Computed values

We ran DFT-PBEsol on Li6CuAl [P-6m2] and found that its unit cell volume is 127.8 Å³ and its number of atoms in the cell is 8.
We ran DFT-r2SCAN on CdBeSe₂ [Cm, no. 8] and found that its cell volume V is 357.8 Å³ and its number of atoms in the cell is 16.
When NiOBr [Pmmn] is calculated with r2SCAN+rVV10, the volume of the conventional unit cell is 95.92 Å³, the number of atoms in the cell is 6 and the volume per atom is 15.99 Å³.
We ran DFT-r2SCAN on MgMn3CoNi3 [P4/nmm] and found that its unit cell volume (16 atoms) is 198.2 Å³.
We ran r2SCAN+SOC on Sc2Rh4Pd2B [I4/mmm] and found that its conventional cell volume is 257.6 Å³, its number of atoms in the cell is 18 and its volume per atom is 14.31 Å³.
When Sn4SSe7 [Pm] is calculated with PET-OMAD-S+D3(BJ) (machine-learned potential), the unit cell volume is 277.4 Å³ and the number of formula units Z is 1.
When K₂Cr₂Sb₂O₇ [C2/m, no. 12] is calculated with PBE+U, the unit cell volume (26 atoms) is 514.3 Å³.
When HfV₃O₈ [Pm, no. 6] is calculated with SevenNet-l3i5 (machine-learned potential), the volume of the unit cell (12 atoms) is 213.0 Å³.
We ran HSE06+D3 on zinc-blende InP [F-43m] and found that its cell volume is 198.2 Å³, its number of formula units Z is 4 and its volume per atom is 24.78 Å³.
When Ca₂AlSi₃ [Imm2, no. 44] is calculated with DFT-r2SCAN, the conventional cell volume (Z = 2) is 252.6 Å³.
When CaO₂ [P2/c, no. 13] is calculated with DFT-r2SCAN, the conventional cell volume (Z = 4) is 149.2 Å³.
We ran r2SCAN+D4 on (Cl₂O)₂(Br₂) [C2/m, no. 12] and found that its unit cell volume is 415.4 Å³, its number of atoms in the cell is 16 and its volume per atom is 25.96 Å³.
When AlP2 [Pa-3] is calculated with DFT-r2SCAN, the volume of the unit cell (12 atoms) is 210.7 Å³.
When AcSb [Fm3̄m, no. 225] is calculated with DFT-PBE, the unit-cell volume is 313.2 Å³, the number of formula units Z is 4 and the volume per atom is 39.15 Å³.
When NaAlCr₄Te₈ [F4̄3m, no. 216] is calculated with DFT-r2SCAN, the volume of the conventional unit cell (Z = 4) is 1581 Å³ and the volume per atom is 28.23 Å³.
We ran PBE+U on Mg₄Co₆O₁₃ [Fmm2, no. 42] and found that its cell volume (92 atoms) is 1242 Å³.
We ran MACE-MPA-0 (machine-learned potential) on Sc₄HfGeSi₂O₁₄ [Cm, no. 8] and found that its conventional cell volume (Z = 2) is 565.1 Å³ and its volume per atom is 12.84 Å³.
We ran DFT-PBEsol on TaWSi₂C₄ [P3m1, no. 156] and found that its cell volume is 93.96 Å³ and its number of atoms in the cell is 8.
We ran DFT-PBE on Rb₂LiFeO₄ [C2, no. 5] and found that its unit cell volume is 532.5 Å³ and its number of formula units Z is 4.
We ran PBEsol+D3 on LaAlS₂ [Pmn2₁, no. 31] and found that its unit cell volume is 163.3 Å³ and its number of atoms in the cell is 8.
We ran BLYP on W₆CoPt [P4/mmm, no. 123] (remark: doubtful) and found that its unit cell volume is 127.4 Å³ and its number of formula units Z is 1.
When PaUOs₄ [F4̄3m, no. 216] is calculated with DFT-r2SCAN, the cell volume is 428.4 Å³, the number of atoms in the cell is 24 and the volume per atom is 17.85 Å³.
We ran PET-OMat-S (machine-learned potential) on MoTaNb₂W₄ [C2/m, no. 12] and found that its unit cell volume (Z = 2) is 268.6 Å³.
We ran DFT-PBEsol on Ge₄SSe₃ [P4/mmm, no. 123] and found that its unit cell volume is 167.3 Å³, its number of formula units Z is 1 and its volume per atom is 20.92 Å³.